## orthorhombic MgHg2S3 (Imm2)
GGA-PBEsol results
speed of sound (shear waves, polycrystal): 1.657 km/s
θD from elastic constants: 192.1 K

## HfRuIrIn (F-43m)
r²SCAN results
number of 5s electrons per indium atom in filled states: 1.0
In 5s-band center vs. EF (occupied states): -7.32 eV
number of 5p electrons per indium atom in filled states: 2.2
In 5p-band center vs. EF (occupied states): -4.18 eV

## BaGa4O7 (C2/c), holes
HSE06+SOC results
Seebeck coefficient at 900 K and a carrier concentration of 1e+18 cm⁻³: 732 μV K⁻¹
Seebeck coefficient at 900 K and a carrier concentration of 1e+19 cm⁻³: 533 μV K⁻¹
Seebeck coefficient at 900 K and a carrier concentration of 1e+20 cm⁻³: 333 μV K⁻¹
Seebeck coefficient at 900 K and a carrier concentration of 1e+21 cm⁻³: 122 μV K⁻¹

## monoclinic Mg3Au4Al2 (C2/m)
r²SCAN results
wavelength of the dip in reflectivity: 520 nm
minimum reflectance of the dip: 68 %

## orthorhombic Cs3TaSe4 (Pnma)
r²SCAN+rVV10 results
Ta-site Vzz: -2.95 ×10²¹ V/m²
Ta-site field-gradient asymmetry parameter: 0.62
absolute value of eQV_zz/h at the tantalum nucleus: 226 MHz
max. NQR freq. (Ta): 46.6 MHz

## Tl2TcI4Cl2 (C2/m)
r²SCAN+rVV10 results
magnetic moment: 0.00 Bohr magnetons per atom

## Pt6CuGa2 (P42/mnm)
r²SCAN results
ε2 at 3 eV excluding the intraband (Drude) term: 12
ε2 at 5 eV excluding the intraband (Drude) term: 6.9

## CaNi2O3(O2) (Pmmn)
r²SCAN+U shifted to the HSE06 gap results
n (E ∥ a, λ = 589 nm): 3.50
refractive index along the b axis at 589 nm: 2.70
real part of the refractive index for E ∥ c at 589 nm: 2.10

## Cr3NiAs4 (P2/m)
r²SCAN+SOC results
net spin magnetization: 0.40 T

## cubic ZrRhZnAl (F-43m)
r²SCAN results
solar absorptivity of the opaque material: 46 %
visible light transmittance of a 10 nm film: 25 %
mean interband ε″ (800–2500 nm): 21

## orthorhombic WOTe7Cl5 (Pcca)
HSE results
theoretical bandgap energy: 1.39 eV

## rhombohedral La2RuCu3 (R-3m)
GGA-PBEsol results
C33: 167.3 GPa
C44: 45.57 GPa
ħω_p (directional average): 3.684 eV
free-carrier plasma energy in the ab plane: 3.926 eV
Drude plasma energy ħω_p along the c axis: 3.143 eV
(ρλ)_avg over directions: 13.70 10⁻¹⁶ Ω m²

## chalcopyrite ZnGeAs2
HSE results
enthalpy of formation: -0.25 eV/atom
measured: formation enthalpy = -73.2 kJ/mol

## RaGdAuSe3 (Cmcm)
r²SCAN+rVV10 results
V/N: 27.6 Å3/atom

## orthorhombic CdZn3Se4 (Amm2), substitutional chromium impurity at the zinc site (Cr_Zn), site 4e at 0.5 0.25 0.25
r²SCAN+rVV10 with HSE06 band edges results
FWHM at room temperature of the luminescence from electron capture by a centre of charge +1: 0.29 eV

## tetragonal Nb2B (P42/mnm)
r²SCAN, with independent particles results
extinction coefficient k of the film at 365 nm: 2.61
index of refraction of the film at 365 nm: 3.27

## body-centered cubic W(110)/cubic Ge(110) Schottky contact
r²SCAN+rVV10 with HSE06 band edges results
remark: this method failed a lab check: a barrier's change between two metals on one substrate
Schottky barrier Φn: 0.48 eV
Schottky barrier Φp: 0.19 eV
measured: W on Ge: Schottky barrier for electrons = 0.48 eV (300 K, n-type; average where reported values spread)

## monoclinic Pb(SCN)2 (C2/c)
r²SCAN+rVV10 results
electron effective mass along the b axis: 0.63 m_e
conduction-band effective mass along the [10−1] axis: 0.84 m_e
electron mass 10° off the [101] direction: 2.8 m_e

## orthorhombic Cu2HgSnTe2S2 (Fmm2), holes
r²SCAN+SOC results
remark: The undoped crystal's own electrons and holes change the coefficient by 10 μV/K or more up to 10²⁰ per cm³ at 300 K, up to 10²⁰ at 600 K and up to 10²¹ at 900 K, and the second set's often at heavier doping and lower temperature too. Those values, of which some even have their sign reversed, hang on the overlap, and on giving electrons and holes the same relaxation time. r2SCAN can close a real gap. HSE06 gives these bands a gap of 0.23 eV
Seebeck coefficient at room temperature and a carrier concentration of 1e+18 cm⁻³: 7 μV K⁻¹
Seebeck coefficient at room temperature and a carrier concentration of 1e+19 cm⁻³: 12 μV K⁻¹
Seebeck coefficient at room temperature and a carrier concentration of 1e+20 cm⁻³: 47 μV K⁻¹
Seebeck coefficient at room temperature and a carrier concentration of 1e+21 cm⁻³: 58 μV K⁻¹

## Ir (P42/mnm)
r²SCAN results
ε2 at 3 eV excluding the intraband (Drude) term: 21
ε2 at 5 eV excluding the intraband (Drude) term: 8.4

## orthorhombic TaMo3 (Cmcm)
r²SCAN results
density of states within about 0.2 eV of the Fermi energy: 0.461 states/eV per atom

## 1T-LiVS2(0001) surface, terminated by half a layer of Li, with S beneath
r²SCAN results
electron work function: 2.70 eV

## tetragonal Mg12AuIn3 (P4/mmm)
r²SCAN results
absorption cross section per particle volume (C_abs/V) for a small sphere immersed in water, 400 to 700 nm: 8.2 μm²/μm³
absorption cross section per particle volume (C_abs/V) for a small sphere immersed in water, 700 to 1350 nm: 1.7 μm²/μm³

## C10H10Br4N2Zn (P21/c)
HSE06+D3(BJ) results
theoretical bandgap energy: 2.84 eV

## tetragonal MoPt12Al3 (P4/mmm)
r²SCAN results
elastic shear modulus: 96.7 GPa
elastic modulus: 257 GPa
Poisson's ratio: 0.33
density ρ: 17.6 g/cm^3
inverse volume compressibility: 251 GPa
universal elastic anisotropy (AU): 0.20

## In0.25Al0.5625Ga0.1875N/GaN on GaN(0001)
HSE06+SOC results
theoretical band gap of the first layer: 3.202 eV
theoretical band gap of the second layer: 3.223 eV

## tetragonal K2PdF5 (P4/mmm), u: 1.5
the RPA on the spins' coupling (on r²SCAN+U's orbitals) results
RPA energy difference ΔE = E(AFM) − E(FM): -191 meV per magnetic atom
RPA superexchange coupling across one anion: -95.3 meV

## monoclinic Ba3ScMo2O9 (Cm)
r²SCAN+U shifted to the HSE06 gap results
refractive index along the b axis at 589 nm: 1.15
principal index of refraction at λ = 589 nm with vibration direction 35° from c: 1.55
principal refractive index at 589 nm (35° from a): 1.91

## monoclinic Ca2AsPO7 (Cm)
r²SCAN results
Ca-site Vzz: -2.50 ×10²¹ V/m²
Ca-site field-gradient asymmetry parameter: 0.95
absolute value of eQV_zz/h at the calcium nucleus: 2.47 MHz
max. NQR freq. (Ca): 0.478 MHz
As-site Vzz: 17.8 ×10²¹ V/m²
As-site field-gradient asymmetry parameter: 0.04

## Nb2RuAl3 (P63/mmc)
PET-OMat-S (machine-learned potential) results
enthalpy of formation: -0.47 eV/atom

## Cu4Zn8Sn (I4/mmm)
r²SCAN results
density of states at the Fermi level with spin-orbit coupling: 0.30 per eV per atom

## hexagonal Zr5ZnSn3 (P63/mcm), neutral missing tin atom (v_Sn), Sn-rich
r²SCAN results
unrelaxed E_form: 4.18 eV